Simulation summary

Calculations on U3N2Po2 (I4/mmm) with DFT (PBE) yield a volume of the unit cell (14 atoms) of 317.7 Å³.
Calculations on SnZrSr2O6 (Amm2) with DFT (PBEsol) yield a cell volume of 275.8 Å³ and a number of formula units Z of 2.